First-principles data

We ran HSE on intermetallic Mn<sub>4</sub>Pt<sub>2</sub>LiCu (space group C222) and found that its cell volume is 236.0 Å³ and its number of atoms in the cell is 16.